Calculated properties

Ga2SeS2 (I41md) was studied in r2SCAN+rVV10, where its minimum gallium–sulfur bond distance d_min equals 2.28 Å and its minimum gallium–selenium bond distance d_min equals 2.35 Å.

Within r2SCAN, RuMnLa2P2O2 (P-4m2) is found to have a mean atomic volume of 17.4 Å^3/atom.

Within r2SCAN, TlSmW2O8 (C2/c) is found to have a one-dimensional rms displacement of Tl atoms at 298 K of 0.129 Å, a one-dimensional rms displacement of Sm atoms at 298 K of 0.069 Å, a one-dimensional rms displacement of W atoms at 298 K of 0.064 Å and a one-dimensional rms displacement of O atoms at 298 K of 0.090 Å.

Within r2SCAN, LiNaS (P4/nmm) (evaluated at temperature T = 300 K) is found to have a lattice thermal conductivity along the a axis within a single 100 nm grain of 3.8 W/m-K, a lattice thermal conductivity along the b axis within a single 100 nm grain of 3.8 W/m-K and a lattice contribution to the thermal conductivity along c within one grain of size 100 nm of 3.0 W/m-K.